DFT results

Within r2SCAN, BaAu2 (space group P6/mmm) is found to have an electron phonon coupling lambda of 0.29, a three lowest branches share of lambda of 67 %, a superconducting temperature of 0.00 K, a superconducting temperature anisotropic of 0.00 K, a Sommerfeld coefficient with phonon enhancement of 2.4 mJ/(K² mol of formula units) and a states of both spins at Fermi level of 0.27 per eV per atom. Mg3Zr12Zn (space group P4/mmm) was studied in r2SCAN, where its electron phonon coupling lambda equals 0.56, its three lowest branches share of lambda equals 13 %, its superconducting temperature equals 1.7 K, its superconducting temperature anisotropic equals 1.8 K, its superconducting temperature by McMillan's formula equals 1.9 K and its superconducting temperature by Allen and Dynes formula equals 1.9 K. MgZr3N (space group Pm-3m) was studied in r2SCAN, where its electron phonon coupling lambda equals 0.38, its three lowest branches share of lambda equals 36 %, its superconducting temperature equals 0.22 K, its superconducting temperature anisotropic equals 0.26 K, its superconducting temperature by McMillan's formula equals 0.25 K and its superconducting temperature by Allen and Dynes formula equals 0.26 K. Within PBEsol + spin-orbit coupling, LaPtGe2 (space group Cmcm) is found to have an electron phonon coupling lambda of 0.51, a three lowest branches share of lambda of 39 %, a superconducting temperature of 0.85 K, a superconducting temperature anisotropic of 0.96 K, a superconducting temperature by McMillan's formula of 0.96 K and a superconducting temperature by Allen and Dynes formula of 0.98 K. Within r2SCAN, MgAu2Ga (space group P63/mmc) is found to have an electron phonon coupling lambda of 0.32, a three lowest branches share of lambda of 21 %, a superconducting temperature of 0.00 K, a superconducting temperature anisotropic of 0.00 K, a Sommerfeld coefficient with phonon enhancement of 2.6 mJ/(K² mol of formula units) and a states of both spins at Fermi level of 0.21 per eV per atom. Within PBEsol, Ni3Pt (space group Pmmm) is found to have an electron phonon coupling lambda (carriers by spin, minority) of 0.39 and a transport electron phonon coupling (carriers by spin, minority) of 0.43. Mg2Tl (space group P-62m) was studied in PBEsol + spin-orbit coupling, where its electron phonon coupling lambda equals 0.53, its three lowest branches share of lambda equals 35 %, its superconducting temperature equals 0.70 K, its superconducting temperature anisotropic equals 0.73 K, its superconducting temperature by McMillan's formula equals 0.88 K and its superconducting temperature by Allen and Dynes formula equals 0.91 K. Within r2SCAN, B2 YTl is found to have an electron phonon coupling lambda of 0.34, a three lowest branches share of lambda of 65 %, a superconducting temperature of 0.00 K, a superconducting temperature anisotropic of 0.28 K, a Sommerfeld coefficient with phonon enhancement of 4.2 mJ/(K² mol of formula units) and a states of both spins at Fermi level of 0.67 per eV per atom.